First-principles data

r2SCAN meta-GGA run on Fe4Pt [I4/m] finished: electronic density of states N(EF) with SO coupling = 0.52 per eV per atom, E_coh (SOC) = 4.88 eV per atom
r2SCAN meta-GGA run on In3Al2Ga2SbAs6 [Cm] finished: harmonic mean of the directional hole effective masses = 0.134 m_0, highest Γ-point phonon frequency of the simulation cell = 344.8 cm^-1, ΔH_mix relative to In3Ga4SbAs6 (Cm) and In3Al4SbAs6 (Cm) = -1.648 meV per atom
r2SCAN meta-GGA run on monoclinic Y3RuAg [C2/m, No. 12] finished: C_abs/V of a small sphere in water (400–700 nm) = 16 μm²/μm³, C_abs/V of a small sphere in water (700–1350 nm) = 5.8 μm²/μm³
r2SCAN meta-GGA run on Sr3ScZn4 [P4/mmm] finished: unscreened plasma energy of the conduction electrons = 3.72 eV, smallest eigenvalue of the unscreened plasma frequency tensor = 1.84 eV, lowest plasmon energy = 11.01 eV, plasmonic quality factor −ε1/ε2 at 633 nm = 0.42, solar absorptance of an opaque sample = 36 %, T_lum (film thickness 10 nm) = 38 %
r2SCAN with HSE06 band edges run on LiBeP [P4/nmm], interstitial P finished: E_ZPL (hole capture, initial charge 0) = 0.91 eV, reorganization energy for hole capture by the q = 0 defect = 1.11 eV
r2SCAN meta-GGA run on layered perovskite LiLaTiO4 finished: specific heat at constant volume at 298 K = 0.525 kJ/(kg K)
HSE06+SOC run on SrCa8Sb6 [R-3] finished: intrinsic Seebeck coefficient at 900 K = 122 μV/K
r2SCAN+SOC run on ZnH2Cl2 [P42/mmc] finished: spin splitting of the valence band = 0.00 meV, k-linear spin-splitting coefficient of the valence band = 0.00 eV Å, spin splitting of the conduction band = 0.00 meV, spin-splitting strength α in the conduction band = 0.00 eV Å
r2SCAN meta-GGA run on gamma-Sn3N4, small hole polaron (remark: no self-trapped carrier was found) finished: self-trapping energy = 0.00 eV
r2SCAN with HSE06 band edges run on orthorhombic BiRhO3 [Pnma, No. 62], oxygen vacancy, crystallographic site 8d, x/a = 0.19, y/b = 0.54, z/c = 0.67 finished: E_ZPL (hole capture, initial charge -1) = 1.03 eV, reorganization energy for hole capture by the q = -1 defect = 0.21 eV, mean phonon energy ħω for hole capture at q = -1 = 31 meV, lower bound on the Huang–Rhys factor S for hole capture in charge state -1 = 6.6, classical energy barrier for hole capture by multiphonon emission at charge -1 = 0.82 eV, PL peak position for radiative hole capture by the -1 charge state = 0.82 eV
HSE06 hybrid DFT run on La4CuIn3 [Pmm2], -1% uniaxial strain along [010] finished: theoretical bandgap energy = 0.0 eV
r2SCAN+U+rVV10 run on monoclinic FeBAs2O6 [C2/c, No. 15] finished: phonon free energy Fph(50 K) = 81 meV per atom, phonon free energy Fph(100 K) = 79 meV per atom, phonon free energy Fph(200 K) = 70 meV per atom, phonon free energy Fph(298 K) = 55 meV per atom, phonon free energy Fph(600 K) = -25 meV per atom, phonon free energy Fph(1000 K) = -184 meV per atom